DFT results

PBEsol run on YGaSiGe (space group P4/mmm), 1 + 1 superlattice finished: K0 = 84 GPa
r²SCAN run on tetragonal BaVMnP2 (space group I-4m2, No. 119), (001) plane strained biaxially by -0.75% (remark: doubtful) finished: net spin moment = 0.34 Bohr magnetons per atom
PET-OMAD-S+D3(BJ) (machine-learned potential) run on monoclinic YHTe2 (space group P2_1/m, No. 11) finished: K0 = 28 GPa
r²SCAN run on MgHfZr2N4 (space group P2/m) finished: absorption cross section per particle volume (C_abs/V) for a small sphere immersed in water, 400 to 700 nm = 34 μm²/μm³, absorption cross section per particle volume (C_abs/V) for a small sphere immersed in water, 700 to 1350 nm = 10 μm²/μm³
r²SCAN run on tetragonal In4NPAs2 (space group P-4m2, No. 115) finished: wavenumber of the lowest-lying optical phonon at the Brillouin zone centre (negative if imaginary) = 46.60 cm^-1
r2SCAN+rVV10 run on Fr2TlBr4 (space group I4/mmm) finished: visible transmittance T_vis at a film thickness of 10 nm = 86 %, width of the photon-energy range with hyperbolic dispersion = 1.00 eV, avg. Im ε_inter for λ from 800 to 2500 nm = 0.00
r2SCAN+U run on tetragonal CsCo2F6 (space group I4_1/amd, No. 141) finished: cesium electric field gradient (Vzz) = -1.09 ×10²¹ V/m², EFG asymmetry parameter η at the Cs site = 0.00, absolute value of the nuclear quadrupole coupling constant of cesium = 0.090 MHz, highest-frequency Cs NQR line = 0.019 MHz, cobalt electric field gradient (Vzz) = -11.5 ×10²¹ V/m², EFG asymmetry parameter η at the Co site = 0.62
PBEsol run on gamma-nickel(II) orthosilicate, hafnium-on-nickel substitution (Hf_Ni), 1 in every 8 substituted finished: net magnetic moment of the simulation cell (spin only) = 12 μB, maximum local spin moment = 1.546 μB
HSE06 run on alpha-quartz germania, yttrium–aluminum defect pair (Y_Ge–Al_Ge) (remark: Al_Ge–Y_Ge can rearrange into a lower defect; the host may rearrange around Al_Ge–Y_Ge(+2)) finished: metastable (+1/+2) thermodynamic transition level above the valence band edge = 0.36 eV, metastable (+1/+2) thermodynamic transition level below the conduction band edge = 5.11 eV
r²SCAN run on CuAg9 (space group Pmmm) finished: absorption cross section per particle volume (C_abs/V) for a small sphere immersed in water, 400 to 700 nm = 51 μm²/μm³, absorption cross section per particle volume (C_abs/V) for a small sphere immersed in water, 700 to 1350 nm = 0.39 μm²/μm³
r²SCAN run on tetragonal copper iron tin sulfide (space group P-42m, No. 111), Sn-119 Mossbauer data finished: Sn Mössbauer isomer shift with respect to CaSnO3 or SnO2 = 1.79 mm/s, quadrupole splitting ΔEQ of Sn = -0.10 mm/s, EFG asymmetry parameter η at the Sn site = 0.00
r²SCAN run on orthorhombic Ca2BiVO6 (space group Cmc2_1, No. 36) finished: electronic dielectric constant = 3.85, ionic contribution to the dielectric constant = 8.43, optical index n = 1.96, double refraction = 0.165, reflectance in the transparent region below the gap = 0.106, αel = 17.1 Å³ per formula unit
PBEsol run on tetragonal K2MnI5Br (space group I4mm, No. 107), constrained to the Rb2MnI5Br lattice finished: wavenumber of the lowest-lying optical phonon at the Brillouin zone centre (negative if imaginary) = -26.76 cm^-1
r2SCAN+rVV10 run on rhombohedral Hg3HfO2F6 (space group R-3m, No. 166) finished: bulk-to-shear modulus ratio = 3.05, longitudinal wave velocity = 3.46 km/s, vt = 1.65 km/s, mean sound velocity vm = 1.86 km/s, Debye temperature (ΘD) = 226 K, minimum lattice thermal conductivity = 0.63 W/mK
r²SCAN run on rhombohedral LiErSe2 (space group R-3m, No. 166) (remark: without LO-TO splitting) finished: top zone-centre optical mode = 252 cm^-1
DD-RSH-CAM with spin-orbit coupling run on monoclinic Pb2B2O5 (space group P2_1/c, No. 14) finished: calculated band gap = 5.06 eV
optPBE-vdW run on Ba4Sr4Ca5 (space group P-1), neutral Sr-on-Ca antisite (next to 4 Ba and 8 Ca), 26-atom cell, from the pure elements (remark: doubtful: it includes the strain energy of another functional's geometry) finished: formation energy = -0.06 eV
PBEsol run on rhombohedral Ca2PbBiO6 (space group R3, No. 146), (10-10) plane strained biaxially by -1.5% finished: density of states within about 0.2 eV of the Fermi energy = 0.218 states/eV per atom, total energy per atom referenced to zero strain = 3.759 meV/atom, average in-plane stress (tensile positive) = -2.533 GPa
r²SCAN run on orthorhombic YCu2Sb2 (space group Cmcm, No. 63) finished: ħω_p (intraband, unscreened) = 4.27 eV, smallest principal Drude plasma energy ħω_p = 1.74 eV, lowest plasmon frequency = 15.05 eV, αs (opaque sample) = 43 %, visible transmittance T_vis at a film thickness of 10 nm = 24 %, width of the photon-energy range with hyperbolic dispersion = 0.00 eV
r²SCAN run on tetragonal FeRh2Zn (space group P4/mmm, No. 123) finished: ħω_p = 5.14 eV, rms band velocity at the Fermi level = 8.02 ×10⁵ m/s, interconnect figure of merit ρλ = 16.1 ×10⁻¹⁶ Ω m², smallest intraband plasma frequency = 4.21 eV, maximum plasma frequency = 5.54 eV, resistivity × MFP along the best axis = 13.6 ×10⁻¹⁶ Ω m²
HSE06 run on CoHfF6 (space group C2/m) finished: calculated minimum direct band gap = 5.21 eV, calculated SOC-corrected band gap = 5.20 eV
r2SCAN with HSE06 band edges run on alpha-strontium cyanamide (space group Pnma, No. 62), sodium-on-strontium substitution (Na_Sr), growth conditions giving the lowest defect formation energy (remark: further charges may be stable) finished: formation energy with the Fermi level at midgap = 1.19 eV
r2SCAN + SOC run on tetragonal NbCo9Al2 (space group P4/mmm, No. 123) finished: μ₀M_spin = 1.15 T
r2SCAN shifted to the HSE06 gap run on monoclinic Sr5Ag2F12 (space group C2/m, No. 12) finished: n(0) = 1.51, electronic dielectric constant = 2.27, index of refraction n for 589 nm light = 1.52, optical anisotropy Δn in the long-wavelength limit = 0.006, optical anisotropy Δn (589 nm) = 0.007, Abbe's number = 71